First-principles data

## PdPt4 in Immm
r²SCAN results
volume of the conventional unit cell: 152.2 Å³
number of formula units Z: 2
volume per atom: 15.22 Å³

## CePd4Al8 in I4/mmm
r²SCAN results
volume of the conventional unit cell: 424.6 Å³
number of atoms in the cell: 26
volume per atom: 16.33 Å³

## SiTi2 in I4/mcm
PET-OMat-S (machine-learned potential) results
volume of the conventional unit cell (12 atoms): 187.4 Å³

## URuGa in P-62m
PBEsol results
volume of the conventional unit cell: 157.3 Å³
number of atoms in the cell: 9
volume per atom: 17.48 Å³

## NiCuAl2 in P4/mmm
PBEsol results
volume of the conventional unit cell (Z = 1): 49.01 Å³

## N3W2Zr in P-3m1
optB88-vdW results
volume of the conventional unit cell: 65.06 Å³
number of formula units Z: 1

## Cl6MnPt in R-3
HSE06 results
volume of the conventional unit cell (hexagonal axes): 542.1 Å³
number of formula units Z: 3

## HfOSc2V in P4/mmm
AM05 results
remark: not the ground state
volume of the conventional unit cell: 81.13 Å³
number of atoms in the cell: 5
volume per atom: 16.23 Å³

## Be4N4Si in P-4m2
r²SCAN results
volume of the conventional unit cell: 67.32 Å³
number of atoms in the cell: 9

## Mg2Pt9Ru in P4/mmm
PET-OMat-S (machine-learned potential) results
volume of the conventional unit cell (Z = 1): 184.7 Å³

## zhangpeishanite (barium chlorofluoride)
HSE06 results
volume of the conventional unit cell: 141.5 Å³
number of formula units Z: 2

## AlSnV6 in Amm2
TM results
volume of the conventional unit cell: 229.9 Å³
number of formula units Z: 2

## CaNb2O6Pb in P4/mmm
PBEsol results
volume of the conventional unit cell: 128.9 Å³
number of formula units Z: 1

## RbAuI3 in C2/m
PBEsol results
volume of the conventional unit cell (Z = 4): 781.4 Å³
volume per atom: 39.07 Å³

## S3SnTa in P1
r²SCAN+rVV10 results
volume of the conventional unit cell (60 atoms): 1330 Å³

## LaN3Ta in Cm
r²SCAN results
volume of the conventional unit cell: 558.0 Å³
number of formula units Z: 8